First-principles data

compound  space group  system  method  remark  result
β-Si3N4  P63/m  C on N's site next to a vacancy of N  PBE0  -  E(2+/0) - E_VBM 1.49 eV; acceptor ionization energy (0/-) 3.91 eV; E(-/2-) - E_VBM 4.14 eV; E(2-/3-) - E_VBM 6.01 eV
CoGeTe  Pbca, no. 61  substitutional Br on the Te site (BrTe)  r2SCAN with HSE06 band edges  -  E(+/0) - E_VBM 0.78 eV; donor ionization energy (+/0) 0.01 eV
A-La2O3  -  substitutional C on the La site (CLa)  r2SCAN  C_La(-3) can rearrange into a lower defect; C_La can rearrange into a lower defect; the host may rearrange around C_La(-3)  E(+/3-) - E_VBM 3.25 eV
MgCd2ZnO4  Imma  Zn vacancy  HSE06  further charges may be stable  E(2+/2-) - E_VBM 0.37 eV; E_CBM - E(2+/2-) 1.56 eV
BaMgAsF  P4/nmm, no. 129  As-on-F antisite defect (AsF)  r2SCAN with HSE06 band edges  further charges may be stable  E(2+/+) - E_VBM 0.43 eV; E_CBM - E(2+/+) 1.77 eV; E(+/0) - E_VBM 0.83 eV; donor ionization energy (+/0) 1.37 eV; E(0/2-) - E_VBM 2.01 eV; E_CBM - E(0/2-) 0.19 eV
HgCd3S4  P-43m  Cr on Cd's site  r2SCAN+rVV10 with HSE06 band edges  -  E(2+/+) - E_VBM 0.40 eV; E_CBM - E(2+/+) 1.26 eV; E(+/0) - E_VBM 1.05 eV; donor ionization energy (+/0) 0.61 eV
HgP2  P4_32_12, no. 96  interstitial H atom (H_i)  HSE06  -  E(+/-) - E_VBM 1.24 eV; E_CBM - E(+/-) 0.58 eV
h-BN  P6_3/mmc, no. 194  B-site vacancy (VB)  r2SCAN+rVV10 with HSE06 band edges  The perfect crystal gains by a distortion that a defect or a carrier set off in another calculation, so it is probably unstable at 0 K, and these numbers are for the undistorted form  E(2+/+) - E_VBM 0.19 eV; E_CBM - E(2+/+) 4.68 eV; E(+/0) - E_VBM 1.38 eV; donor ionization energy (+/0) 3.50 eV; acceptor ionization energy (0/-) 1.62 eV; E_CBM - E(0/-) 3.25 eV
GaN  -  C-F pair (C_N–F_i)  HSE06  C_N–F_i can rearrange into a lower defect  E(0/2-) - E_VBM 1.97 eV; E_CBM - E(0/2-) 1.23 eV
ZrS2  P6_3mc, no. 186  interstitial Li atom (Li_i)  HSE06  -  E(+/0) - E_VBM 1.76 eV; donor ionization energy (+/0) 0.02 eV
YBi(PO4)2  I-4m2, no. 119  substitutional Mg on the Y site (MgY)  DD-RSH-CAM  further charges may be stable  acceptor ionization energy (0/-) 1.18 eV; E_CBM - E(0/-) 6.47 eV
InSbS3  Pnma, no. 62  substitutional N on the S site (NS), crystallographic site 4c, frac. coords. [0.31, 0.25, 0.21]  HSE06  -  E(3+/-) - E_VBM 0.81 eV; E_CBM - E(3+/-) 1.33 eV
SrTiO3  P4mm, no. 99  substitutional Sm on the Sr site (SmSr)  HSE06  By its imaginary polar vibration the perfect crystal would distort at 0 K, and these numbers are for the undistorted form; 4f levels left out  E(+/0) - E_VBM 3.36 eV; donor ionization energy (+/0) 0.00 eV
Rb2PtCl6  Fm-3m, no. 225  substitutional Nd on the Pt site (NdPt)  HSE06  4f levels left out  E(+/0) - E_VBM 0.65 eV; donor ionization energy (+/0) 2.51 eV; acceptor ionization energy (0/-) 0.71 eV; E_CBM - E(0/-) 2.44 eV
AgP15  P-1, no. 2  substitutional Ge on the P site (GeP), site multiplicity 2, Wyckoff letter i, coordinates 0.37, 0.55, 0.63  DD-RSH-CAM  -  E(+/0) - E_VBM 0.05 eV; donor ionization energy (+/0) 1.62 eV; acceptor ionization energy (0/-) 0.70 eV; E_CBM - E(0/-) 0.97 eV
CaAcAgTe3  P2_1/m, no. 11  Ac-site vacancy (VAc)  r2SCAN+rVV10 with HSE06 band edges  further charges may be stable  E(+/3-) - E_VBM 0.40 eV; E_CBM - E(+/3-) 1.08 eV